When interstitial H in NaSrPd6Si (F-43m) is calculated with r2SCAN, the Eb of one added H atom is 0.19 eV, the volume occupied by a single inserted H atom is 4.5 Å^3 and the ΔM_tot of the cell on adding one H atom is 0.00 μB.
We ran r2SCAN on interstitial H in TaW (Cmmm) and found that its Eb of one added H atom is 0.06 eV, its volume occupied by a single inserted H atom is 3.1 Å^3 and its ΔM_tot of the cell on adding one H atom is 0.00 μB.